DFT results

We ran r2SCAN on Hf3Ag5 (P4/mmm) and found that its absorption of a small sphere in water (400 to 700 nm) is 17 μm²/μm³ and its absorption of a small sphere in water (700 to 1350 nm) is 4.1 μm²/μm³.
We ran r2SCAN on FeZn7 (Fm-3m) and found that its absorption of a small sphere in water (400 to 700 nm) is 10 μm²/μm³ and its absorption of a small sphere in water (700 to 1350 nm) is 3.7 μm²/μm³.
We ran r2SCAN on HfAgIn2 (P4/mmm) and found that its absorption of a small sphere in water (400 to 700 nm) is 10 μm²/μm³ and its absorption of a small sphere in water (700 to 1350 nm) is 4.6 μm²/μm³.
When Ta5NiRu6 (Immm) is calculated with r2SCAN, the absorption of a small sphere in water (400 to 700 nm) is 6.9 μm²/μm³ and the absorption of a small sphere in water (700 to 1350 nm) is 2.9 μm²/μm³.
When La6Si2PBr3 (C2/m) is calculated with r2SCAN+rVV10, the absorption of a small sphere in water (400 to 700 nm) is 14 μm²/μm³ and the absorption of a small sphere in water (700 to 1350 nm) is 17 μm²/μm³.
We ran r2SCAN+rVV10 on In4Sn2Bi5 (C2/m) and found that its absorption of a small sphere in water (400 to 700 nm) is 11 μm²/μm³ and its absorption of a small sphere in water (700 to 1350 nm) is 2.4 μm²/μm³.
We ran r2SCAN on MnNi2Cu (P4/mmm) and found that its absorption of a small sphere in water (400 to 700 nm) is 14 μm²/μm³ and its absorption of a small sphere in water (700 to 1350 nm) is 4.8 μm²/μm³.
When Zr6N5 (C2/m) is calculated with r2SCAN, the absorption of a small sphere in water (400 to 700 nm) is 21 μm²/μm³ and the absorption of a small sphere in water (700 to 1350 nm) is 3.7 μm²/μm³.